DFT results

crystal	space group	functional	remark	result
HgTlAlSeTe₃	No. 1	HSEsol	-	cell volume 220.4 Å³; number of atoms in the cell 7
Ga2Al3Sb4As	R3m	PET-MAD-S 1.6 (machine-learned potential)	-	unit cell volume (hexagonal axes) 837.5 Å³; number of formula units Z 3
monoclinic wolframite-type cupric tungstate	-	DFT (LDA)	not the ground state; doubtful	volume of the conventional unit cell 123.9 Å³; number of formula units Z 2
Sc₃Se₂S	No. 71	DFT-PBEsol	-	unit-cell volume 225.8 Å³; number of formula units Z 2; volume per atom 18.82 Å³
intermetallic SrY₄Ag₅	No. 123	PET-OMat-S (machine-learned potential)	-	unit cell volume (Z = 1) 253.0 Å³
MgFe3Cr8O16	P-4m2	r2SCAN+U	-	unit cell volume (28 atoms) 294.6 Å³; volume per atom 10.52 Å³
Cu₂TeCl₆	No. 148	BEEF-vdW	-	volume of the unit cell (hexagonal axes, 27 atoms) 742.1 Å³
D022 WNi₃	-	SevenNet-l3i5 (machine-learned potential)	-	unit cell volume (8 atoms) 95.95 Å³
Fr₂AmCl₆ (francium americium chloride)	No. 139	r2SCAN+rVV10	-	unit cell volume (18 atoms) 592.0 Å³
Na₂MgZrTe₄ (sodium magnesium zirconium telluride)	No. 10	DFT (LDA)	-	cell volume V (8 atoms) 218.1 Å³
(C₄H₄N₂)(C₂I₂)	No. 2	r2SCAN+rVV10	-	cell volume 211.4 Å³; number of atoms in the cell 14; volume per atom 15.10 Å³
hcp iridium	-	PET-OMAD-S (machine-learned potential)	-	cell volume V (2 atoms) 28.08 Å³
AgSbF6	Fm-3m	SevenNet-0 (machine-learned potential)	-	volume of the conventional unit cell (32 atoms) 667.5 Å³; volume per atom 20.86 Å³
SrSnHf2O6	R3	hybrid DFT (HSE06)	-	conventional cell volume (hexagonal axes) 476.3 Å³; number of formula units Z 3; volume per atom 15.88 Å³
intermetallic MgMn₂Pd₃	No. 123	DFT (r2SCAN)	-	cell volume V (Z = 1) 90.66 Å³
TiWNi₂Si₂ (titanium tungsten nickel silicide)	No. 11	DFT (r2SCAN)	-	volume of the unit cell 152.6 Å³; number of formula units Z 2; volume per atom 12.71 Å³